Task: estimate the r2SCAN+rVV10 result for trigonal SnNa2GeP2 (P3m1).
Answer: E_above_hull 20 meV per atom, cohesive energy 3.17 eV/atom, mass per unit volume 3.57 g/cm3 and ΔHf (incl. SOC) -0.357 eV/atom

Q: What does r2SCAN give for tetragonal Rh6WMg (P4/mmm)?
A: The NN Rh–Rh separation is 2.66 Å, the shortest W–Rh bond length is 2.68 Å and the shortest Mg–Rh bond length is 2.72 Å.

Task: estimate the r2SCAN+rVV10 result for Tl2Cd3Cl8 (C2/m).
Answer: me* at 21° from the ab-plane normal 0.38 m_e, electron effective mass along b 0.56 m_e and [10−1]-direction electron mass 0.97 m_e

Q: What does r2SCAN+D3(BJ)-ATM give for monoclinic PdCaBaO4 (P2/m) (remark: doubtful)?
A: The average high-frequency dielectric constant is 4.721 and the long-wavelength refractive index n∞ averaged over polarisation directions is 2.173.

Task: estimate the PBEsol result for rhombohedral GaIn3Ge4O14 (R-3m) (remark: doubtful).
Answer: average high-frequency dielectric constant 4.885 and long-wavelength refractive index n∞ averaged over polarisation directions 2.210

Q: What does r2SCAN give for hexagonal Zn6AgPt (P-6m2)?
A: The imaginary part of the interband dielectric function at 3 eV is 14 and the imaginary part of the interband dielectric function at 5 eV is 4.9.

Task: estimate the r2SCAN+rVV10 result for tetragonal Bi4Y5Se (I4/m).
Answer: optical reflectivity R at 450 nm 39 %, optical reflectivity R at 550 nm 40 %, optical reflectivity R at 633 nm 39 % and optical reflectivity R at 650 nm 39 %

Task: estimate the r2SCAN result for orthorhombic Pu2Na2RbO7 (Cmcm).
Answer: electron effective mass along the a axis 2.3 m_e, electron effective mass along b 4.6 m_e and effective mass of electrons along the crystallographic c axis 15 m_e

Task: estimate the r2SCAN result for orthorhombic Bi2Pd5 (Cccm).
Answer: palladium 4d occupation number per atom 9.4, mean energy of the filled palladium 4d states measured from the Fermi level -2.73 eV, bismuth 6s occupation number per atom 1.8, mean energy of the filled bismuth 6s states measured from the Fermi level -11.22 eV, bismuth 6p occupation number per atom 3.0 and mean energy of the filled bismuth 6p states measured from the Fermi level -3.99 eV

Q: What does r2SCAN+SOC give for electrons in Zn3MoN4 (Pmn21)?
A: The thermoelectric power at 600 K and a carrier density of 1e+18 cm⁻³ is -775 μV K⁻¹, the thermoelectric power at 600 K and a carrier density of 1e+19 cm⁻³ is -577 μV K⁻¹, the thermoelectric power at 600 K and a carrier density of 1e+20 cm⁻³ is -379 μV K⁻¹ and the thermoelectric power at 600 K and a carrier density of 1e+21 cm⁻³ is -186 μV K⁻¹.

Q: What does r2SCAN+rVV10 give for CaGa4O7(100) covered by MnGa(101)?
A: The d_min (film–substrate) is 1.92 Å and the interface dipole is -0.61 eV.

Q: What does r2SCAN give for rhombohedral Re3BiO12 (R3c)?
A: The E_above_hull is 0.0 meV per atom, the cohesive energy is 5.33 eV/atom, the mass per unit volume is 4.38 g/cm3 and the ΔHf (incl. SOC) is -1.589 eV/atom.

Task: estimate the TASK result for cubic ZnCo3C (Pm-3m).
Answer: density of electronic states g(E) within roughly 0.2 eV on either side of the Fermi level 1.057 states/eV per atom, degree of spin polarisation around EF -72.37 % and max. atomic spin moment ms 1.269 Bohr magnetons

Task: estimate the rVV10 result for triclinic BiSb3P4S4 (P1).
Answer: hole effective mass mh* harmonically averaged over directions 0.361 m_e, GH 12.11 GPa, Young's modulus (Voigt–Reuss–Hill average) 30.54 GPa, highest zone-center phonon frequency of the computed cell 433.1 cm^-1, mixing energy relative to SbPS and BiPS in the P1 structure 2.368 meV per atom and VRH Poisson's ratio 0.262

Task: estimate the r2SCAN result for tetragonal Ga2Rh3Nb (P4/mmm) (remark: metallic, and in good metals electrons carry most of the heat).
Answer: κel at 300 K from the Wiedemann–Franz relation 69 W/m-K, B/G 2.18, longitudinal sound velocity vL 5.88 km s⁻¹, shear-wave speed cs 3.14 km s⁻¹, Debye sound velocity vD 3.50 km s⁻¹, Debye temperature θD 431 K and amorphous limit of the lattice thermal conductivity 1.2 W/m-K

Task: estimate the r2SCAN+rVV10 result for monoclinic Bi3InCa2 (C2/c).
Answer: lightness in the CIE L*a*b* color space 79, color coordinate a* 4, CIE 1976 b* coordinate 5 and chroma (C*ab) 6

Q: What does r2SCAN give for monoclinic Ag6ScY2 (C2/m) (remark: elastically unstable)?
A: The C44 is -3.2 GPa, the C55 is 39.4 GPa, the C66 is 6.1 GPa, the C15 is -2.7 GPa, the C25 is 8.5 GPa and the C35 is -1.2 GPa.

Q: What does HSE06 give for monoclinic HfTlSe2F (P2_1/m)?
A: The theoretical E_gap is 1.83 eV.

Q: What does r2SCAN+U give for Ruddlesden-Popper Ni2K3F7?
A: The shear modulus G is 32 GPa and the modulus of elasticity in tension is 82 GPa.

Task: estimate the HSEsol result for monoclinic WScN3 (P2_1/m).
Answer: theoretical E_gap 2.49 eV

Q: What does r2SCAN give for orthorhombic BeCdS2 (Pna2_1)?
A: The bulk elastic modulus is 76 GPa.

Task: estimate the r2SCAN+rVV10 result for tetragonal Bi2Ca2Sr2Se (I4/mmm).
Answer: ab-plane effective electron mass 0.14 m_e and effective mass of electrons along the crystallographic c axis 0.18 m_e

Task: estimate the r2SCAN result for tetragonal LaOTeSe2 (P4/nmm) (remark: metallic, and in good metals electrons carry most of the heat).
Answer: B/G 2.19, longitudinal sound velocity vL 4.11 km s⁻¹, shear-wave speed cs 2.19 km s⁻¹, Debye sound velocity vD 2.45 km s⁻¹, Debye temperature θD 253 K and amorphous limit of the lattice thermal conductivity 0.57 W/m-K

Q: What does the study of a defect in HSE06 (with r2SCAN's lattice and size correction) give for Zr on Dy's site in Dy2O3 (P-3m1) (remark: 4f levels left out)?
A: The EA − E_VBM of the defect (HSE06) is 5.27 eV, the HSE06 trap depth of the deepest defect level, relative to the nearest band edge is 0.64 eV and the EC − ED of the dopant (HSE06) is 0.64 eV.

Q: What does r2SCAN give for amorphous Si76Ta17Y7 oxide (remark: a learned potential made the glass)?
A: The ΔE_form is -2.958 eV/atom.

Q: What does r2SCAN with HSE06 band edges give for Sb on Sn's site in Zn2SnSiP4 (I-4)?
A: The (1+/0) donor level above the valence band is 1.40 eV, the (1+/0) donor level below the conduction band is 0.55 eV, the (0/1-) acceptor level above the valence band is 1.77 eV and the (0/1-) acceptor level below the conduction band is 0.18 eV.

Q: What does r2SCAN give for the (010) surface plane of orthorhombic OsPuB4 (Cmmm) (Pu-terminated, with 2 B beneath)?
A: The surface relaxation Δz of the outer Pu atoms (relative to the slab center, outward positive) is 0.04 Å.

Task: estimate the r2SCAN with HSE06's shift result for amorphous Si54Al31Zr8Ca7 oxynitride with 48% N (remark: a learned potential made the glass).
Answer: theoretical Tauc-plot optical bandgap 4.058 eV and refractive index n at λ = 633 nm 1.869

Q: What does PET-OMat-S (machine-learned potential) give for tetragonal AlIn2N3 (I-4m2) (+1.5% biaxial strain in the (001) plane)?
A: The strain energy is 3.333 meV per atom and the average in-plane stress (σxx + σyy)/2 (tensile > 0) is 2.519 GPa.

Q: What does r2SCAN+U give for the (100) surface plane of FeDyO3 orthoferrite (terminated by 2 O, with Dy beneath) (remark: 4f moments left out)?
A: The site-projected magnetic moment of the outermost Fe atoms is 3.77 Bohr magnetons.

Q: What does r2SCAN, against HSE06's band edges give for the H interstitial (H_i) in orthorhombic TiNaCsO3 (Cmcm)?
A: The defect donor level below the conduction band edge is 1.14 eV, the depth ΔE of the deepest defect level from the closer of Ec and Ev is 1.14 eV, the acceptor level position above Ev is 4.03 eV and the formation energy of H_i⁺ at the VBM relative to H2 gas is -1.63 eV.

Q: What does SCAN+rVV10 give for a Ti atom occupying a Mg lattice site (TiMg) in CaIrO3-type MgSiO3 (1 in 10)?
A: The total spin moment per cell is 2 Bohr magnetons and the max. atomic spin moment ms is 1.625 Bohr magnetons.